DFT results

1. C10H8Br4N2Pt [Pc, No. 7]: r2SCAN+rVV10 density-of-states mass of conduction electrons 4.5 m_e, NC (300 K) 2.4e+20 per cm³, CB1–CB2 separation 0.00 eV, mh* 3.8 m_e, density-of-states mass md* for holes 5.0 m_e, valence band effective density of states Nv at 300 K 2.8e+20 per cm³
2. C16H18Cu3N2O18P4 [P-1, No. 2]: r2SCAN+rVV10 density-of-states mass of conduction electrons 14 m_e, NC (300 K) 1.3e+21 per cm³, energy separation to the next conduction band of the same spin 0.16 eV, density-of-states mass md* for holes 19 m_e, valence band effective density of states Nv at 300 K 2.1e+21 per cm³, spacing between the uppermost valence band and the next one of like spin 0.00 eV